Simulation summary

BaAu2Sn2 [P4/nmm], (100) surface, 7.1 Å film by DFT-LDA (remark: doubtful) -> density of states within about 0.2 eV of the Fermi energy 0.737 states/eV per atom
Na2Li2OsO6 [P-31m, #162] by r2SCAN meta-GGA -> average Na Bader charge 0.88 e, average Li Bader charge 0.90 e, average Os Bader charge 2.99 e, average O Bader charge -1.09 e
CaHfGe2O7 [C2, #5] by r2SCAN meta-GGA -> E above hull 0.0 meV atom⁻¹, atomisation energy per atom 5.98 eV atom⁻¹, calculated density 5.40 g/cm^3, DFT+SOC formation energy -2.699 eV atom⁻¹
Bi3TaO7 [P-1, #2], H in an interstitial position (H(i)) by r2SCAN with HSE06 band edges (remark: further charges may be stable) -> transition level (−1/+1) above Ev 2.72 eV, transition level (−1/+1) below Ec 1.01 eV
TiFeRhAl [F-43m, #216], (110) face, top layer TiFeRhAl, then TiFeRhAl by r2SCAN meta-GGA -> change in distance of the outermost Ti atoms from the slab midplane on relaxation -0.01 Å, change in distance of the outermost Fe atoms from the slab midplane on relaxation -0.14 Å, change in distance of the outermost Rh atoms from the slab midplane on relaxation -0.08 Å, change in distance of the outermost Al atoms from the slab midplane on relaxation 0.09 Å
Ba2CdTaO6 [Fm-3m] by r2SCAN+D3 -> net magnetization 0.0 μB/atom
SrAgAl6 [P4/mmm, #123] by r2SCAN meta-GGA -> elastic tensor component C11 110 GPa, elastic tensor component C12 19.3 GPa, elastic tensor component C13 62.4 GPa, elastic tensor component C33 110 GPa, elastic tensor component C44 42.7 GPa, elastic tensor component C66 28.5 GPa
Zr2N [Pnnm, #58] by MS-PBEl -> volume per atom 16 Å^3/atom
Si2O3(OH)2 [C2, #5] by r2SCAN + spin-orbit coupling -> energy separation of the spin-split valence bands 0.00 meV, conduction-electron spin splitting 0.00 meV
Ca2Ac3NpN6 [P-1, #2] by HSE06 hybrid DFT -> theoretical smallest valence-to-conduction band separation at the same k-point 1.12 eV
gallium arsenide, As-site vacancy adjacent to substitutional S on the As site (V(As)–S(As)) by r2SCAN meta-GGA (remark: the host may rearrange around S_As–v_As(0); S_As–v_As(-1) can rearrange into a lower defect; the host may rearrange around S_As–v_As(-1); S_As–v_As can rearrange into a lower defect) -> acceptor level (−1/0) above Ev 1.02 eV
Nb4Co5Bi5 [I-4, #82] by r2SCAN meta-GGA -> u_rms,∥c(Nb, 298 K) 0.063 Å, √⟨u_⊥c²⟩ of Nb at 298 K 0.064 Å, u_rms,∥c(Co, 298 K) 0.067 Å, √⟨u_⊥c²⟩ of Co at 298 K 0.067 Å, u_rms,∥c(Bi, 298 K) 0.069 Å, √⟨u_⊥c²⟩ of Bi at 298 K 0.069 Å
YFeIr [Imma] by r2SCAN meta-GGA -> D(EF) with spin-orbit interaction 0.61 per eV per atom, SOC-corrected cohesive energy 5.61 eV atom⁻¹
Ca2EuV2O8 [R-3m, #166] by r2SCAN meta-GGA -> formation energy -3.1 eV atom⁻¹
Sr4Mg3Ag [P4/mmm] by r2SCAN meta-GGA -> volume per atom 35 Å^3/atom
NiGa2O4 [P4122], (001) surface, ending in half a plane of Ga over NiGaO4, from the bulk band edges by HSE06 hybrid DFT -> surface electron affinity (EA) 3.3 eV